DFT results

BiSbSTeSe in Cm; LDA (remark: doubtful: it includes the strain energy of another functional's geometry); energy relative to the composition-weighted average of BiSbSTe2 and BiSbSSe2 in their Cm forms: -8.738 meV/atom